compound; space group; system; theory; remark; result
Rb3Np2ZrS6; C2/m; -; r²SCAN+rVV10; -; "abs(m_spin) on Np (SOC) 3.51 μ_B; abs(m_spin) on Zr (SOC) 0.36 μ_B"
CuGaGeS4; I-4; -; TASK; -; theoretical TASK band gap indirectness (E_dir − E_g) 0.16 eV
Gd2Cu2Tl; Cmmm; -; r²SCAN; -; "d_NN(Cu–Cu) 2.49 angstrom; Cu–Tl nearest-neighbor distance 2.86 angstrom; Gd–Cu nearest-neighbor distance 2.96 angstrom"
amorphous SiN₀.₅₁₅ (mass density 3.3 g cm⁻³); -; -; r²SCAN+rVV10; "a learned potential made the glass; the glass is under strong stress"; "constant-volume specific heat (harmonic approximation, 100 K) 0.223 J/g·K; constant-volume specific heat (harmonic approximation, 150 K) 0.379 J/g·K; constant-volume specific heat (harmonic approximation, 200 K) 0.510 J/g·K; constant-volume specific heat (harmonic approximation, 250 K) 0.614 J/g·K; constant-volume specific heat (harmonic approximation, 300 K) 0.697 J/g·K; constant-volume specific heat (harmonic approximation, 400 K) 0.814 J/g·K"
Pd₃Ti₃SiGe₂; P6̄2m; -; r²SCAN; -; atomic volume 15.2 Å³ per atom
amorphous GeSiTe (atomic ratio Ge:Si:Te = 36:14:50); -; -; a learned potential; -; "mass density 4.871 g/cm^3; atom density 31.248 atoms/nm³; mean coordination number 3.045"
Hf4MnGa3; Pmm2; -; r²SCAN; -; theoretical E_g (with SOC) 0.00 eV
C10H10CdCl2N2S2; C2/c; -; r²SCAN+rVV10 shifted to the HSE06 gap; -; "RI at 589 nm (8° from the c axis) 1.69; index of refraction along b at a wavelength of 589 nm 2.01; refractive index (589 nm, nearly ⊥ bc plane) 2.18"
HgRb₂CsF₅; I4/mcm; -; r²SCAN; -; "Cs 5p PDOS per atom integrated over occupied states 5.9; barycentre of the filled part of the Cs 5p band referenced to the valence band edge E_v -6.27 eV; Rb 4p PDOS per atom integrated over occupied states 6.0; barycentre of the filled part of the Rb 4p band referenced to the valence band edge E_v -8.09 eV; Hg 5d PDOS per atom integrated over occupied states 9.9; barycentre of the filled part of the Hg 5d band referenced to the valence band edge E_v -4.97 eV"
Fe₂NiI₆Br₂; P3̄; -; r²SCAN+U+rVV10; -; magnetization M 0.73 Bohr magnetons per atom
NaLa6OsI12; R-3; (10-10) surface, ending in I over I, I, La, I, La, I, I, La and NaOs; r²SCAN+rVV10; -; "depth of the slab's highest occupied state below the vacuum level 4.38 eV; scalar surface stress ½ Tr f (positive if tensile) -0.1 N/m"
ZnAg₂GeTe₄; I4̄; -; PBE0; -; theoretical bandgap energy 1.46 eV
LiIBr₂; P6₃/mmc; -; WC; without LO-TO splitting; highest Γ-point phonon frequency 260 cm-1
copper(II) hexafluorosilicate; P1̄; -; r²SCAN; -; ΔH_f -2.80 eV/atom
Zn₈Si; I4/mmm; -; r²SCAN; -; "hyperbolic bandwidth 0.00 eV; interband ε_2 averaged over 800–2500 nm 51"
IrMgY₂NaH₁₂; R3m; -; r²SCANh; -; ΔH_f -0.44 eV/atom
Mn2Pd6Cu; Fmmm; -; r²SCAN; -; "electric field gradient V_zz at Mn -1.09 ×10²¹ V/m²; η of the EFG at Mn 0.12; abs(C_Q) for Mn 8.69 MHz; position of the highest-frequency peak in the manganese NQR spectrum 2.60 MHz; electric field gradient V_zz at Cu -1.60 ×10²¹ V/m²; η of the EFG at Cu 0.37"
PdNiCsF₅; Imma; at 300 K; r²SCAN+U; -; "lattice thermal conductivity 1.1 W/m-K; lattice thermal conductivity without isotope scattering 1.1 W/m-K; lattice thermal conductivity at a grain size of 100 nm 1.0 W/m-K; thermal diffusivity of the lattice 0.48 mm²/s; heat capacity at constant volume (C_v) 2.23 MJ/(m³ K); heat-capacity-weighted relative anharmonic linewidth (% of phonon frequency) 8.0"
AuPdRb₂O₄; Amm2; -; r²SCAN; -; magnetization M 0.12 Bohr magnetons per atom
SnV₄C₂As; P6̄m2; -; r²SCAN; -; bulk elastic modulus 169 GPa
Cd₇Ca₈As₆Se₆; Pm; (103̄) face; r²SCAN+rVV10; may be polar; surface energy 0.68 J/m2
TcSrO₃; C2/m; (100) face, 18.2 Å film; r²SCAN; -; theoretical min. direct gap 0.520 eV
PdRhLaSbAs; P4/nmm; (100) face, 13.4 Å film; HSE; -; work function Φ 4.22 eV
monoclinic GeO2; P21/c; -; r²SCAN; -; "mean net atomic charge of Ge from Bader analysis 2.59 e; mean net atomic charge of O from Bader analysis -1.30 e"